DFT results

formula & space group & method & width of hyperbolic range [eV] & mean interband ε2 from 800 to 2500 nm \\
\hline
Y2Rh5AgGe2 & P4/mbm & DFT (r2SCAN) & 0.00 & 32 \\
Mg$_5$Cu$_4$ & C2/m, #12 & DFT (r2SCAN) & 0.00 & 23 \\
CaPd$_2$Si$_2$ & I4/mmm, #139 & DFT (r2SCAN) & 0.00 & 31 \\
Mg$_2$NiPd & P4/mmm, #123 & DFT (r2SCAN) & 0.00 & 27 \\